Calculated properties

compound  space group  functional  result
Mg₂Al₂Po₅  No. 164  r²SCAN+rVV10  cell volume V 293.7 Å³; number of formula units Z 1
Cs₂Cu₅Se₄  No. 63  DFT (r2SCAN)  cell volume V 1030 Å³; number of formula units Z 4
FeIrPtGa  F-43m  DFT (r2SCAN)  cell volume V (16 atoms) 224.6 Å³; volume per atom 14.04 Å³
YFe₂  No. 141  DFT (r2SCAN)  cell volume V 199.3 Å³; number of formula units Z 4
cubic BaTiO₃  No. 221  DFT (r2SCAN)  cell volume V 63.70 Å³; number of atoms in the cell 5
PbAg₂S₂  No. 164  DFT (r2SCAN)  cell volume V (Z = 1) 111.4 Å³
Ga2AlAs2P  P3m1  hybrid DFT (HSE06)  cell volume V (12 atoms) 263.8 Å³
LaYS₃  No. 63  rev-vdW-DF2  cell volume V 483.4 Å³; number of formula units Z 4